Computed values

rhombohedral Zr3NbS8 (No. 166)
functional: r2SCAN+rVV10
shear modulus μ: 21.2 GPa
Young's modulus (Y): 53.2 GPa
Poisson's ratio (μ): 0.25
density: 3.85 g cm⁻³
bulk modulus of elasticity: 28.8 GPa
elastic anisotropy index Aᵁ: 9.6